We ran DFT-PBE on sodium tin telluride (Na4SnTe4) (No. 114) and found that its conventional cell volume (18 atoms) is 625.0 Å³.
When Tl2BaO2 (R-3m) is calculated with rev-vdW-DF2, the conventional cell volume (hexagonal axes, 15 atoms) is 342.4 Å³ and the volume per atom is 22.83 Å³.
When sodium barium silicide (Na2BaSi4) (No. 46) is calculated with r²SCAN+D4, the unit cell volume is 1454 Å³ and the number of atoms in the cell is 56.
We ran BEEF-vdW on MoZr2Se3Te3 (Cm) (remark: not the ground state) and found that its unit cell volume (Z = 2) is 521.9 Å³.
When niobium tungsten silicide (NbW2Si6) (No. 21) is calculated with MACE-MPA-0 (machine-learned potential), the volume of the unit cell is 247.7 Å³ and the number of formula units Z is 2.
We ran r²SCAN+rVV10 on barium tin phosphide (Ba3SnP4) (No. 62) and found that its volume of the unit cell is 939.5 Å³ and its number of atoms in the cell is 32.
We ran r²SCAN+rVV10 on potassium calcium chloride (KCaCl3) (No. 148) and found that its unit cell volume (hexagonal axes) is 906.0 Å³ and its number of atoms in the cell is 30.
When lead tin zinc selenide (PbSn2ZnSe4) (No. 99) is calculated with DFT-r2SCAN, the volume of the unit cell is 210.3 Å³, the number of atoms in the cell is 8 and the volume per atom is 26.29 Å³.